orthorhombic NaLiPaTe₃ (space group Cmcm, orthorhombic) / r2SCAN+rVV10 / mean Bader charge (Na) 0.88 e / mean Bader charge (Li) 0.86 e / mean Bader charge (Pa) 1.90 e / mean Bader charge (Te) -1.21 e
rhombohedral CoNi₃ (space group R3̄m, rhombohedral), (0001)-plane biaxial strain: +1.6% / DFT-PBEsol / density of states within about 0.2 eV of the Fermi level 1.284 states/eV per atom / mean Fermi velocity 2.840 10⁵ m/s / spin polarisation near the Fermi level -73.86 % / largest spin moment on one atom 1.727 μB / energy relative to the unstrained cell 8.243 meV/atom / mean in-plane stress, positive in tension 7.525 GPa [observed: unstrained CoNi3 (Fm-3m): ordered moment = 1.9 μB (for Co, neutron diffraction)]